Crystal	Space group	Functional	Remark	Result
BiCs$_{4}$Na$_{2}$Sb	P$\bar{6}$m2, No. 187	r2SCAN+rVV10	-	⟨q$_{Bader}$⟩(Cs) 0.62 e; ⟨q$_{Bader}$⟩(Na) 0.75 e; ⟨q$_{Bader}$⟩(Bi) -1.96 e; ⟨q$_{Bader}$⟩(Sb) -2.00 e
BaYPuO6	P-31c	r2SCAN+U	-	volume 18 A^3/atom
GePtSi$_{2}$Sr	I4mm, No. 107	r²SCAN	-	partial DOS of Sr 4d states at E$_{F}$ per eV and Sr atom 0.16; partial DOS of Pt 5d states at E$_{F}$ per eV and Pt atom 0.19; partial DOS of Ge 4s states at E$_{F}$ per eV and Ge atom 0.016; partial DOS of Ge 4p states at E$_{F}$ per eV and Ge atom 0.31; partial DOS of Si 3p states at E$_{F}$ per eV and Si atom 0.27
Nb$_{8}$W	I4/mmm, No. 139	PET-OMAD-S (machine-learned potential)	-	ΔE$_{f}$ 0.0 eV/atom
beta-cadmium diphosphide	-	r2SCAN with HSE06 band edges	-	p-type limit of E$_{F}$ − E$_{V}$ -0.33 eV; depth of the n-type pinning level below E$_{C}$ 0.00 eV
CdGaSbTe	R3m, No. 160	r2SCAN+rVV10	-	stiffness matrix element C$_{11}$ 80.3 GPa; stiffness matrix element C$_{12}$ 30.5 GPa; stiffness matrix element C$_{13}$ 28.7 GPa; stiffness matrix element C$_{33}$ 96.4 GPa; stiffness matrix element C$_{44}$ 19.2 GPa; stiffness matrix element C$_{14}$ -6.7 GPa
film of YSe(100) on cubic ZnS(110)	-	r2SCAN+rVV10	-	closest atomic contact across the interface 2.64 Å; interface dipole -1.62 eV
GaSe monolayer/Ir(111) interface	-	r2SCAN+rVV10 with HSE06 band edges	this method failed a lab check: a barrier's change between two contacts, against spectra	electron barrier height 0.985 eV; hole barrier height 2.003 eV